- O5Ti2Tl2 (space group C2/m): r²SCAN field gradient Vzz (Tl) -6.15 ×10²¹ V/m², field gradient's asymmetry (Tl) 0.70, field gradient Vzz (Ti) -2.48 ×10²¹ V/m², field gradient's asymmetry (Ti) 0.61, quadrupole coupling size (Ti) 14.8 MHz, highest NQR line (Ti) 3.05 MHz
- AlSbTeZn (space group R3m), antisite Te on the Sb sublattice (Te_Sb): r²SCAN+rVV10 with HSE06 band edges transition level above valence band (+1/-1) 1.75 eV, transition level below conduction band (+1/-1) 0.30 eV